Calculated properties

Compound	Symmetry	System	Functional	Remark	Result
AsS2	P21	-	r2SCAN+rVV10	-	average QTAIM atomic volume of As 18.9 Å^3; average QTAIM atomic volume of S 24.6 Å^3
monoclinic RhPd3Si4	No. 6	-	DFT-r2SCAN	-	shear modulus 76.3 GPa; Young's modulus (Y) 200 GPa; Poisson's ratio 0.31; crystal density 7.66 g/cc; hydrostatic bulk modulus 174 GPa; universal anisotropy index A^U 1.1
Sc4As3Te	Cmmm	-	DFT-r2SCAN	-	single-crystal elastic constant C11 159 GPa; single-crystal elastic constant C12 31.1 GPa; single-crystal elastic constant C13 66.7 GPa; single-crystal elastic constant C22 198 GPa; single-crystal elastic constant C23 31.2 GPa; single-crystal elastic constant C33 160 GPa
monoclinic C6H3ClF3NO	No. 14	-	r2SCAN+rVV10	-	hole eff. mass (9° from a) 15 mₑ; mh* (∥ b) 34 mₑ; effective mass of holes at 9° to the ab-plane normal 42 mₑ
cubic Ba2MgTaO6	No. 225	(100) facet	DFT-r2SCAN	-	specific surface energy 1.05 J m-2
monoclinic CuIrS2	No. 11	-	LDA+U	doubtful	hole conductivity effective mass (directional harmonic mean) 0.783 mₑ
trigonal CsGdCr2O8	No. 164	-	DFT-r2SCAN	-	average QTAIM atomic volume of Cs 36.1 Å^3; average QTAIM atomic volume of Gd 15.1 Å^3; average QTAIM atomic volume of Cr 7.4 Å^3; average QTAIM atomic volume of O 18.9 Å^3
orthorhombic Ca2In	No. 62	-	DFT-r2SCAN	-	reflectance at a wavelength of 450 nm 58 %; reflectance at a wavelength of 550 nm 60 %; reflectance at a wavelength of 633 nm 57 %; reflectance at a wavelength of 650 nm 58 %